Simulation summary

formula; space group; method; magnetic moment [μB/formula unit]
yttrium nickel aluminum silicide YNi2Al2Si; P6/mmm; r2SCAN; 0.00
zinc gallium tin phosphide ZnGaSnP3; C2221; HSE06; 0.00